Calculated properties

[DFT-HSE06] Sr3Mo2N6 (Imm2): electronic contribution to the dielectric constant = 5.96, optical refractive index = 2.44, birefringence Δn = 0.461, electronic zero-frequency reflectivity R(0) = 0.176, electronic polarizability αe = 26.2 Å³ per formula unit
[r2SCAN+U and HSE06] ZnMnTeO6 (P-31c): electronic contribution to the dielectric constant = 4.73, vibrational part of the static dielectric constant = 9.11, optical refractive index = 2.18, birefringence Δn = 0.355, electronic zero-frequency reflectivity R(0) = 0.137, electronic polarizability αe = 12.8 Å³ per formula unit
[DFT-r2SCAN] Zn2GeSiP4 (I-4): electronic contribution to the dielectric constant = 10.0, vibrational part of the static dielectric constant = 1.71, optical refractive index = 3.17, birefringence Δn = 0.032, electronic zero-frequency reflectivity R(0) = 0.270, electronic polarizability αe = 27.8 Å³ per formula unit
[DFT-r2SCAN] LaAu5S4 (P-1): electronic contribution to the dielectric constant = 8.88, vibrational part of the static dielectric constant = 9.66, optical refractive index = 2.98, birefringence Δn = 0.224, electronic zero-frequency reflectivity R(0) = 0.247, electronic polarizability αe = 40.6 Å³ per formula unit